According to vdW-DF-C09, the Au-Zn compound Au3Zn in R-3m has a near-Fermi-level density of states (DOS, window half-width ≈ 0.4 eV) of 0.269 states/eV per atom. At the DFT (PBEsol) level, tellurium on the phosphorus site in magnesium nickel phosphide (MgNiP) in P63/mmc (1 in 8) shows a near-Fermi-level density of states (DOS, window half-width ≈ 0.4 eV) of 0.448 states/eV per atom.